{"formula": "BiPdSr", "sg": "P-6m2, No. 187", "xc": "r2SCAN+rVV10", "V/N [Å^3/atom]": 27.4}
{"formula": "Na2Pb2S3", "sg": "C2/m, No. 12", "xc": "MACE-MPA-0 (machine-learned potential)", "bulk modulus [GPa]": 25}
{"formula": "Ca2Na3S6U", "sg": "C2/m, No. 12", "xc": "r2SCAN shifted to the HSE06 gap", "refractive index n for 589 nm light polarised normal to (001)": 2.16, "n (E ∥ b, λ = 589 nm)": 2.24, "refractive index n along [100] at λ = 589 nm": 2.24}
{"formula": "Gd3O7Ta", "sg": "C2221, No. 20", "xc": "r²SCAN", "Curie-Weiss temperature θ_CW [K]": -16}
{"formula": "Ca5Mg", "sg": "P4/mmm, No. 123", "xc": "SevenNet-l3i5 (machine-learned potential)", "remark": "doubtful: it relaxed to a cell whose proportions differ from the given one's by over 8%", "V/N [Å^3/atom]": 38.7}
{"formula": "BeCd3S4", "sg": "P-43m, No. 215", "xc": "r²SCAN", "enthalpy of formation [eV/atom]": -0.86}
{"formula": "Rb2TeBr4I2", "sg": "C2/m", "xc": "GGA-PBEsol", "lowest zone-center optical phonon frequency (negative if imaginary) [1/cm]": 22.80, "ε_∞ (isotropic average)": 4.693, "mean long-wavelength refractive index": 2.166}
{"formula": "A15 Nb3Te", "xc": "r2SCAN-L", "V/N [Å^3/atom]": 18.4}
{"formula": "Pt(001) on Li2O(110) (antifluorite structure)", "xc": "r2SCAN+rVV10 with HSE06 band edges", "electron Schottky barrier [eV]": 3.81}
{"formula": "Mo2V", "sg": "P21/m, No. 11", "xc": "r²SCAN", "enthalpy of formation [eV/atom]": -0.09}
{"formula": "PbCd3SSe3", "sg": "P3m1", "xc": "r²SCAN", "hole effective mass (harmonic mean over directions) [m₀]": 0.801}
{"formula": "Mn5SiTi6", "sg": "Pmmn, No. 59", "case": "(001)-oriented surface, top layer 2 Ti, then 2 Mn", "xc": "r²SCAN", "E_vac − E_F [eV]": 4.44}
{"formula": "K2O6Rb3Re", "sg": "C2/m, No. 12", "xc": "r²SCAN", "m_e* [m₀]": 1.60}
{"formula": "Ag2GeHgS2Se2", "sg": "C2, No. 5", "xc": "r2SCAN+rVV10", "mean Bader basin volume V_Bader of Ag [Å^3]": 21.9, "mean Bader basin volume V_Bader of Hg [Å^3]": 25.4, "mean Bader basin volume V_Bader of Ge [Å^3]": 14.6, "mean Bader basin volume V_Bader of Se [Å^3]": 29.0, "mean Bader basin volume V_Bader of S [Å^3]": 25.2}
{"formula": "bismuth(III) carbonate", "sg": "I213, No. 199", "case": "electrons as charge carriers", "xc": "HSE06+SOC", "thermopower at 300 K for a doping level of 1e+18 cm⁻³ [μV/K]": -638, "thermopower at 300 K for a doping level of 1e+19 cm⁻³ [μV/K]": -440, "thermopower at 300 K for a doping level of 1e+20 cm⁻³ [μV/K]": -244, "thermopower at 300 K for a doping level of 1e+21 cm⁻³ [μV/K]": -71}
{"formula": "zinc-blende boron nitride", "case": "interstitial antimony (Sb_i) diffusion, triply positive", "xc": "RPA+ on HSE06's orbitals", "remark": "r2SCAN's barrier changed by -0.38 eV from the smaller supercell to the larger, so it may not be converged in the cell's size; r2SCAN's value in the smaller cell, where this and the later corrections are taken, differs from the larger cell's by 0.35 eV; this method missed its lab check", "activation energy for 3D migration [eV]": 6.33}
{"formula": "MgS2Zn", "sg": "P3m1, No. 156", "case": "pressure: 4 GPa", "xc": "GGA-PBEsol", "theoretical bandgap energy [eV]": 2.60}
{"formula": "CsTe3YZn", "sg": "Cmcm, No. 63", "xc": "r2SCAN+rVV10", "B/G ratio": 1.56, "longitudinal sound velocity [km/s]": 2.85, "transverse sound velocity [km/s]": 1.68, "mean sound speed [km/s]": 1.86, "Debye temp. [K]": 168, "minimum lattice contribution to the thermal conductivity [W/(m K)]": 0.32}
{"formula": "L21 Cu2InLu", "xc": "r²SCAN", "unscreened Drude plasma energy [eV]": 5.30, "lowest plasmon energy [eV]": 13.76, "−Re(ε)/Im(ε) at a wavelength of 633 nm": 0.07, "fraction of incident sunlight absorbed by an opaque specimen [%]": 43, "VLT (10 nm film) [%]": 27, "average interband dielectric loss factor ε″ over the 800–2500 nm band": 20}
{"formula": "Zn3CoS4", "sg": "P-43m", "xc": "HSE", "theoretical bandgap energy [eV]": 3.11}
{"formula": "Au4SbSn", "sg": "F-43m, No. 216", "xc": "r²SCAN", "ħω_p [eV]": 4.98, "rms electron group velocity at E_F [×10⁵ m/s]": 8.23, "electrical resistivity times electron MFP [×10⁻¹⁶ Ω m²]": 16.7}
{"formula": "PbAsF5", "sg": "P1", "xc": "r²SCAN", "V/N [Å^3/atom]": 14.9}
{"formula": "K2MnPu2Se6", "sg": "C2/m, No. 12", "xc": "r2SCAN+rVV10", "energy above hull (E_hull) [meV per atom]": 63, "cohesive energy of the solid [eV/atom]": 4.09, "mass density [g/cm^3]": 5.54}
{"formula": "MnGeSe3", "sg": "P21/m", "xc": "r2SCAN+rVV10", "magnetic moment at the Mn site [μB]": 3.64, "magnetic moment at the Ge site [μB]": -0.03}
{"formula": "B2Ba2CaPt7", "sg": "R-3m, No. 166", "case": "(10-11)-oriented surface, top layer Ca, then Pt", "xc": "r²SCAN", "E_vac − E_F [eV]": 2.83}
{"formula": "O4Rb2TbY", "sg": "P-3m1, No. 164", "case": "barium on the rubidium site (Ba_Rb)", "xc": "r2SCAN with HSE06 band edges", "remark": "further charges may be stable", "unpaired electron number in the q = +1 state": 0.00, "unpaired electron number in the q = 0 state": 1}
{"formula": "β-Ge3N4", "sg": "P63/m", "case": "Ge 3d core level, reference: germanium, in space group 227", "xc": "r²SCAN", "core-level binding energy referenced to the VBM [eV]": 29.41, "ΔBE [eV]": 0.05, "core-level shift excluding final-state screening [eV]": -0.73, "core-hole screening contribution to the binding energy shift [eV]": 0.78}
{"formula": "NaO4TaTl2", "sg": "Cm, No. 8", "xc": "SevenNet-l3i5 (machine-learned potential)", "lowest zone-center optical phonon frequency (negative if imaginary) [1/cm]": 35.39}
{"formula": "BaGeF6", "sg": "Fm-3m", "xc": "r²SCAN", "shear modulus [GPa]": 15.7, "elastic modulus [GPa]": 42.4, "Poisson's ratio σ": 0.35, "mass density [g/cm^3]": 3.18, "bulk modulus of elasticity [GPa]": 46.1, "Ranganathan–Ostoja-Starzewski anisotropy index": 12, "lab value": "BaGeF6 (R-3m): density = 4.56 g/cm³"}
{"formula": "AgO4Te", "sg": "P-1, No. 2", "xc": "HSE", "theoretical bandgap energy [eV]": 1.76}
{"formula": "a-Si56C31O6H7 (ρ = 2.171 g/cm³)", "xc": "r2SCAN with HSE06's shift", "remark": "a learned potential made the glass; this method failed a lab check: refractive index", "real part of the refractive index at 633 nm": 2.867}
{"formula": "Cu2HgS2Se2Si", "sg": "C2, No. 5", "xc": "r2SCAN+SOC", "remark": "The undoped crystal's own electrons and holes change the coefficient by 10 μV/K or more up to 10¹⁸ per cm³ at 600 K and up to 10¹⁹ at 900 K, and the second set's often at heavier doping and lower temperature too. Those values, of which some even have their sign reversed, hang on the gap, and on giving electrons and holes the same relaxation time. r2SCAN usually makes a gap too narrow. HSE06 gives these bands a gap of 1.19 eV", "intrinsic conductivity per relaxation time σ/τ at 300 K along the least conductive axis [×10¹⁸ per Ω m s]": 0.00022, "intrinsic conductivity per relaxation time σ/τ at 600 K along the least conductive axis [×10¹⁸ per Ω m s]": 0.054, "intrinsic conductivity per relaxation time σ/τ at 900 K along the least conductive axis [×10¹⁸ per Ω m s]": 0.42}